First-principles data

Within r2SCAN, shandite Rh3Tl2S2 is found to have a 400–700 nm absorption cross section per volume of a sphere in water in the small-particle limit of 17 μm²/μm³ and a 700–1350 nm absorption cross section per volume of a sphere in water in the small-particle limit of 4.1 μm²/μm³. Cs3La2CeSe6 in C2/m was studied in r2SCAN+rVV10, where its energy above the convex hull equals 0.0 meV per atom, its energy of cohesion equals 4.68 eV/atom and its density equals 5.03 g/cm³. Within band alignment in G0W0 (on r2SCAN's bands), a (010)-oriented Mg3WN4 surface in Pmn21 (remark: about 1.5 eV less on a face of like energy) is found to have a surface ionisation potential of the most stable crystal face from one-shot GW of 7.30 eV and a surface EA (G0W0) of 2.38 eV. PbCl2-type barium bromide chloride was studied in a model fitted to full electron-phonon transport (PBEsol, on bands fitted to HSE06's), where its optimal orientation-averaged n-type S²σ from a model fitted to full e-ph matrix elements equals 1.6 μW/(cm K²). Within r2SCAN+U, CuZnGe2O6 in C2/c is found to have an average Bader charge of Cu of 1.31 e, an average Bader charge of Zn of 1.42 e, an average Bader charge of Ge of 2.46 e and an average Bader charge of O of -1.27 e. Within r2SCAN+rVV10, K2AgP in Cmcm is found to have a ratio of bulk to shear moduli (K/G) of 1.95, a longitudinal wave velocity of 3.75 km s⁻¹, a transverse sound velocity of 2.07 km s⁻¹, a mean acoustic wave velocity of 2.30 km s⁻¹, a ΘD of 227 K and a minimum lattice thermal conductivity of 0.48 W/(m·K). Within r2SCAN shifted to the HSE06 gap, TmAlCO in P63mc is found to have a refractive index in the long-wavelength limit of 2.48, a high-frequency dielectric constant ε∞ of 6.16, a RI at 589 nm of 2.63, a long-wavelength birefringence of 0.203, an optical birefringence at 589 nm of 0.272 and a threshold energy for direct absorption of 1 per micrometer of 3.33 eV. K3Ce2HoS6 in C2/m was studied in r2SCAN+rVV10, where its mean atomic volume equals 27 Å³/atom. Within r2SCAN, Sc3ZrC2Sb2 in P3m1 is found to have a Sc 3d partial density of states at the Fermi level per eV per Sc atom of 0.62, a Zr 4d partial density of states at the Fermi level per eV per Zr atom of 1.04, a C 2p partial density of states at the Fermi level per eV per C atom of 0.089, a Sb 5s partial density of states at the Fermi level per eV per Sb atom of 0.019 and a Sb 5p partial density of states at the Fermi level per eV per Sb atom of 0.45. La3TiSb5 in P63/mcm was studied in r2SCAN+rVV10, where its Sb 5s-band center vs. EF (occupied states) equals -9.24 eV, its 5p-projected electron count per Sb site in the occupied bands equals 3.5 and its Sb 5p-band center vs. EF (occupied states) equals -2.49 eV. Within HSE06+SOC, CsPt2Se3 in R-3m is found to have an intrinsic Seebeck coefficient along the a axis at 900 K of -629 μV K⁻¹ and an intrinsic Seebeck coefficient along the c axis at 900 K of -731 μV K⁻¹. cobalt diphosphide in P21/c was studied in r2SCAN, where its mean atomic volume equals 13 Å³/atom. Ni9Ga2Al in P4/mmm was studied in r2SCAN, where its colour parameter L* equals 86, its CIELAB a* (+ red, − green) equals -3, its CIELAB b* equals 5 and its CIELAB chroma C* equals 6. The phosphorus-vacancy pair (P(Si)–V(Si)) in zircon-type ZrSiO4 was studied in HSE06 (remark: P_Si–v_Si can rearrange into a lower defect; v_Si can rearrange into a lower defect), where its complex binding energy ((P(Si)–V(Si)) (q = -3) from P(Si) (q = +1) + V(Si) (q = -4), positive if bound) equals 1.07 eV. HfTi2Fe4As4 in Pm was studied in r2SCAN, where its density of states at the Fermi energy equals 0.40 per eV per atom. Ni7Pt in Fm-3m was studied in HSE06, where its theoretical energy band gap equals 0.0 eV. KZnVCl6 in C2/c was studied in r2SCAN+U+rVV10, where its electron effective mass along the b axis equals 15 m₀ and its electron effective mass me* along the a direction equals 35 m₀. polar Dion–Jacobson phase CsNdNb2O7 was studied in r2SCAN (remark: 4f levels left out), where its Psp equals 21.4 μC/cm², its barrier height for polarisation switching, upper bound equals 12.5 meV per atom, its upper bound on the polar well depth equals 12.5 meV per atom, its upper bound on the ideal switching field equals 9.4 MV/cm and its excess energy of the non-polar reference phase over the polar crystal equals 12.5 meV per atom. KBaZnFeO4 in P-1 was studied in r2SCAN, where its bulk elastic modulus equals 62 GPa. HfAuZn in P-62m was studied in r2SCAN, where its electric field gradient Vzz at Zn equals 2.22 ×10²¹ V/m² and its asymmetry parameter η of the Zn EFG tensor equals 0.95. Within r2SCAN+SOC, BaAlSiH in P3m1 (remark: The undoped crystal's own electrons and holes change the coefficient by 10 μV/K or more up to 10¹⁹ per cm³ at 900 K, and the second set's often at heavier doping and lower temperature too. Those values hang on the gap, and on giving electrons and holes the same relaxation time. r2SCAN usually makes a gap too narrow. HSE06 gives these bands a gap of 1.18 eV) is found to have an intrinsic electrical conductivity divided by the relaxation time at 600 K of 0.0013 ×10¹⁸ per Ω m s and an intrinsic electrical conductivity divided by the relaxation time at 900 K of 0.051 ×10¹⁸ per Ω m s. NaBa2AcTe4 in P2/m was studied in r2SCAN+rVV10, where its theoretical direct band gap with SOC equals 1.18 eV. Within r2SCAN, RbPmMo2O8 in P-3m1 (remark: 4f levels left out) is found to have an energy above the convex hull of 47 meV per atom and a density of 3.69 g/cm³. Within r2SCAN, RuPt in P4/mmm is found to have a mean atomic volume of 14 Å³/atom.